Compound  Space group  System  Theory  Energy of the lowest bright exciton [eV]
RbPtO6I  P312  -  HSE06+BSE  3.194
CsPtO6I  No. 149  -  HSE06+BSE  2.879
OsO4  No. 121  under 8 GPa pressure  HSE06+BSE  3.418
BaNiO3  No. 186  (10-10) in-plane biaxial strain of +2%  HSE06+BSE  2.668